Computed values

Calculations on a N atom occupying an O lattice site in orthorhombic SrSnO3 (Pnma) (Wyckoff 8d, x = 0.22, y = 0.54, z = 0.72) with r2SCAN with HSE06 band edges yield a zero-phonon line energy E_ZPL for capture of a hole by the defect with charge -1 of 2.43 eV, a Franck-Condon shift dFC for capture of a hole by a center of charge -1 of 0.96 eV, an average vibrational quantum for hole capture by a center of charge -1 of 50 meV, a HR factor S, lower limit (h⁺ capture, charge state -1) of 19.4, a crossing-point barrier for nonradiative multiphonon hole capture by the center in charge state -1 of 0.56 eV and a free-to-bound emission peak (radiative hole capture, initial q = -1) of 1.47 eV. With r2SCAN with HSE06 band edges, we obtain for a Ge atom occupying a Zr lattice site in polar orthorhombic ZrO2 a zero-phonon line energy E_ZPL for capture of a hole by the defect with charge -2 of 3.55 eV, a Franck-Condon shift dFC for capture of a hole by a center of charge -2 of 1.21 eV, an average vibrational quantum for hole capture by a center of charge -2 of 59 meV, a HR factor S, lower limit (h⁺ capture, charge state -2) of 20.5, a crossing-point barrier for nonradiative multiphonon hole capture by the center in charge state -2 of 1.13 eV and a free-to-bound emission peak (radiative hole capture, initial q = -2) of 2.34 eV. With r2SCAN with HSE06 band edges, we obtain for N on Se's site in OsSbSe (P21/c) (remark: further charges may be stable) a 0–0 transition energy for electron capture starting from charge state 0 of 1.07 eV, a reorganisation energy λ for electron capture by a centre of charge 0 of 0.28 eV, an average vibrational quantum for electron capture by a centre of charge 0 of 47 meV, a lower-bound Huang-Rhys factor for capture of an electron by the defect with charge 0 of 6.0, a classical NMP barrier (e⁻ capture, initial charge state 0) of 0.56 eV and an Eem (radiative e⁻ capture, initial charge 0) of 0.79 eV. With r2SCAN with HSE06 band edges, we obtain for Cr on Ta's site in wolframite InTaO4 (P2/c) (remark: further charges may be stable) a 0–0 transition energy for electron capture starting from charge state 0 of 2.98 eV, a reorganisation energy λ for electron capture by a centre of charge 0 of 0.88 eV, an average vibrational quantum for electron capture by a centre of charge 0 of 74 meV, a lower-bound Huang-Rhys factor for capture of an electron by the defect with charge 0 of 11.9, a classical NMP barrier (e⁻ capture, initial charge state 0) of 1.24 eV and an Eem (radiative e⁻ capture, initial charge 0) of 2.10 eV. Calculations on O on N's site in C10H10N2S6Zn (C2/c) with r2SCAN+rVV10 with HSE06 band edges yield a 0–0 transition energy for electron capture starting from charge state +1 of 2.15 eV, a reorganisation energy λ for electron capture by a centre of charge +1 of 0.47 eV, an average vibrational quantum for electron capture by a centre of charge +1 of 79 meV, a classical NMP barrier (e⁻ capture, initial charge state +1) of 1.48 eV, an Eem (radiative e⁻ capture, initial charge +1) of 1.67 eV and an emission bandwidth at 300 K for electron capture by a center of charge +1 of 0.48 eV. Calculations on a native O interstitial in B2O3-II with r2SCAN with HSE06 band edges yield a 0–0 transition energy for electron capture starting from charge state 0 of 6.08 eV, a reorganisation energy λ for electron capture by a centre of charge 0 of 5.75 eV, an average vibrational quantum for electron capture by a centre of charge 0 of 102 meV, a lower-bound Huang-Rhys factor for capture of an electron by the defect with charge 0 of 56.5 and a classical NMP barrier (e⁻ capture, initial charge state 0) of 0.00 eV. With r2SCAN with HSE06 band edges, we obtain for interstitial H in Cu2Al2TeS3 (C2) a zero-phonon line energy E_ZPL for capture of a hole by the defect with charge -1 of 1.21 eV, a Franck-Condon shift dFC for capture of a hole by a center of charge -1 of 0.34 eV, a crossing-point barrier for nonradiative multiphonon hole capture by the center in charge state -1 of 0.57 eV and a free-to-bound emission peak (radiative hole capture, initial q = -1) of 0.87 eV. With r2SCAN+rVV10 with HSE06 band edges, we obtain for interstitial Se in Y2ZnSe4 (Fd-3m) a 0–0 transition energy for electron capture starting from charge state +1 of 0.70 eV, a reorganisation energy λ for electron capture by a centre of charge +1 of 0.42 eV, an average vibrational quantum for electron capture by a centre of charge +1 of 21 meV, a lower-bound Huang-Rhys factor for capture of an electron by the defect with charge +1 of 20.0 and a classical NMP barrier (e⁻ capture, initial charge state +1) of 0.05 eV. With DD-RSH-CAM, we obtain for a La atom occupying a Si lattice site in 4H-SiC (crystallographic site 2a located at 0, 0, 0) a 0–0 transition energy for electron capture starting from charge state 0 of 2.07 eV, a reorganisation energy λ for electron capture by a centre of charge 0 of 0.46 eV, an average vibrational quantum for electron capture by a centre of charge 0 of 69 meV, a lower-bound Huang-Rhys factor for capture of an electron by the defect with charge 0 of 6.7, a classical NMP barrier (e⁻ capture, initial charge state 0) of 1.42 eV and an Eem (radiative e⁻ capture, initial charge 0) of 1.62 eV. With r2SCAN+rVV10 with HSE06 band edges, we obtain for a Cl vacancy defect in Ca3AsCl3 (Pm-3m) a zero-phonon line energy E_ZPL for capture of a hole by the defect with charge 0 of 1.57 eV, a Franck-Condon shift dFC for capture of a hole by a center of charge 0 of 0.68 eV, an average vibrational quantum for hole capture by a center of charge 0 of 24 meV, a HR factor S, lower limit (h⁺ capture, charge state 0) of 27.8, a crossing-point barrier for nonradiative multiphonon hole capture by the center in charge state 0 of 0.29 eV and a free-to-bound emission peak (radiative hole capture, initial q = 0) of 0.89 eV. With r2SCAN with HSE06 band edges, we obtain for a N atom occupying an O lattice site in MgZn4O5 (P3m1) (on the 1b lattice site, (x, y, z) = (1/3, 2/3, 0.42)) a zero-phonon line energy E_ZPL for capture of a hole by the defect with charge -1 of 1.61 eV. With r2SCAN with HSE06 band edges, we obtain for O vacancy in Ca4Nb2O9 (P21/c) (site 4e at 0.15 0.67 0.6) (remark: further charges may be stable; By its imaginary polar vibration the perfect crystal would distort at 0 K, and these numbers are for the undistorted form) a zero-phonon line energy E_ZPL for capture of a hole by the defect with charge +1 of 3.79 eV, a Franck-Condon shift dFC for capture of a hole by a center of charge +1 of 0.96 eV, an average vibrational quantum for hole capture by a center of charge +1 of 78 meV, a HR factor S, lower limit (h⁺ capture, charge state +1) of 12.2, a crossing-point barrier for nonradiative multiphonon hole capture by the center in charge state +1 of 2.10 eV and a free-to-bound emission peak (radiative hole capture, initial q = +1) of 2.83 eV. With r2SCAN with HSE06 band edges, we obtain for a F atom occupying a S lattice site in HP2-SiS2 (P21/c) (4e Wyckoff site, (x, y, z) = (0.41, 0.14, 0.58)) a 0–0 transition energy for electron capture starting from charge state +1 of 1.98 eV and a classical NMP barrier (e⁻ capture, initial charge state +1) of 0.02 eV. With DD-RSH-CAM, we obtain for an O vacancy defect in WO3 (Pbcm) (Wyckoff position 4d (0.5, 0.74, 0.25)) (remark: further charges may be stable; The perfect crystal gains by a distortion that a defect or a carrier set off in another calculation, so it is probably unstable at 0 K, and these numbers are for the undistorted form) a zero-phonon line energy E_ZPL for capture of a hole by the defect with charge +1 of 3.40 eV, a Franck-Condon shift dFC for capture of a hole by a center of charge +1 of 0.38 eV, an average vibrational quantum for hole capture by a center of charge +1 of 98 meV, a HR factor S, lower limit (h⁺ capture, charge state +1) of 3.9, a crossing-point barrier for nonradiative multiphonon hole capture by the center in charge state +1 of 6.05 eV and a free-to-bound emission peak (radiative hole capture, initial q = +1) of 3.02 eV. With r2SCAN with HSE06 band edges, we obtain for Sc on Be's site in BeCN2 (I-42d) a zero-phonon line energy E_ZPL for capture of a hole by the defect with charge -1 of 3.51 eV, a Franck-Condon shift dFC for capture of a hole by a center of charge -1 of 1.25 eV, an average vibrational quantum for hole capture by a center of charge -1 of 104 meV, a HR factor S, lower limit (h⁺ capture, charge state -1) of 12.0, a crossing-point barrier for nonradiative multiphonon hole capture by the center in charge state -1 of 1.02 eV and a free-to-bound emission peak (radiative hole capture, initial q = -1) of 2.26 eV. With r2SCAN with HSE06 band edges, we obtain for an O-on-S antisite in Y2OS2 (P21/c) (4e Wyckoff site, (x, y, z) = (0.18, 0.63, 0.58)) a 0–0 transition energy for electron capture starting from charge state +1 of 3.27 eV, a reorganisation energy λ for electron capture by a centre of charge +1 of 0.69 eV, an average vibrational quantum for electron capture by a centre of charge +1 of 31 meV, a lower-bound Huang-Rhys factor for capture of an electron by the defect with charge +1 of 22.4, a classical NMP barrier (e⁻ capture, initial charge state +1) of 2.41 eV and an Eem (radiative e⁻ capture, initial charge +1) of 2.58 eV.